DFT results

| crystal | symmetry | method | remark | result |
|---|---|---|---|---|
| GaN | - | GGA-PBEsol | - | unit cell volume 45.44 Å³; number of atoms in the cell 4 |
| HoCsS2 | I4/mcm | r2SCAN+rVV10 | - | unit cell volume 506.2 Å³; number of atoms in the cell 16 |
| NiTi3Te6 | R-3 | r2SCAN+rVV10 | - | unit cell volume (hexagonal axes) 712.3 Å³; number of atoms in the cell 30; volume per atom 23.74 Å³ |
| Sr2CrRuO6 | P4/mmm | r2SCAN+U | - | unit cell volume 118.0 Å³; number of atoms in the cell 10 |
| Pd6BH2 | C2/m | r2SCAN meta-GGA | - | unit cell volume 204.8 Å³; number of formula units Z 2; volume per atom 11.38 Å³ |
| Bi4TlO4Cl7 | C2221 | HSE06+D3 | - | unit cell volume 1309 Å³; number of atoms in the cell 64; volume per atom 20.45 Å³ |
| Cu2S | P-3m1 | r2SCAN+rVV10 | - | unit cell volume (6 atoms) 85.92 Å³ |
| SnMgLi2 | P63/mmc | r2SCAN meta-GGA | - | unit cell volume (Z = 2) 175.3 Å³ |
| Cd4MgS3Se2 | R3m | r2SCAN meta-GGA | - | unit cell volume (hexagonal axes, 30 atoms) 787.7 Å³; volume per atom 26.26 Å³ |
| Ga3Co3Mn3NbTa2 | Imm2 | HSE06 hybrid DFT | - | unit cell volume 305.8 Å³; number of formula units Z 2 |
| Al7Si | Fm-3m | r2SCAN meta-GGA | - | unit cell volume 499.2 Å³; number of formula units Z 4; volume per atom 15.60 Å³ |
| GaCr2AuO4 | C2/m | GGA-PBEsol | not the ground state | unit cell volume (Z = 2) 183.9 Å³; volume per atom 11.49 Å³ |
| MgKAs | P4/nmm | revTPSS | - | unit cell volume (6 atoms) 162.7 Å³; volume per atom 27.11 Å³ |
| RuTaBa2O6 | P4/mmm | MACE-MPA-0 (machine-learned potential) | - | unit cell volume 140.2 Å³; number of formula units Z 1 |
| PbLi2Se3 | Imm2 | SG4 | - | unit cell volume (Z = 2) 310.1 Å³ |
| OsMo | P-6m2 | GGA-PBEsol | - | unit cell volume (2 atoms) 29.06 Å³ |
| Ag2ScYS4 | Cmm2 | r2SCAN+rVV10 | - | unit cell volume (Z = 2) 324.6 Å³ |
| TiMo2Si6 | C222 | PET-OMAD-S (machine-learned potential) | - | unit cell volume 240.7 Å³; number of formula units Z 2; volume per atom 13.37 Å³ |
| W | - | SevenNet-l3i5 (machine-learned potential) | - | unit cell volume 32.43 Å³; number of atoms in the cell 2; volume per atom 16.22 Å³ |
| Na2MnGeF6 | R3 | r2SCAN+U | - | unit cell volume (hexagonal axes, Z = 3) 408.3 Å³; volume per atom 13.61 Å³ |
| Bi2Sr3Na3P | P-62m | r2SCAN+rVV10 | - | unit cell volume 274.1 Å³; number of atoms in the cell 9; volume per atom 30.45 Å³ |
| monoclinic LaBO3 | - | r2SCAN meta-GGA | - | unit cell volume (10 atoms) 128.3 Å³ |
| Cu2AgTlF8 | I422 | r2SCAN+U | - | unit cell volume 306.5 Å³; number of atoms in the cell 24 |
| In2Rh3Ti2 | R-3m | r2SCAN meta-GGA | - | unit cell volume (hexagonal axes, 21 atoms) 358.9 Å³ |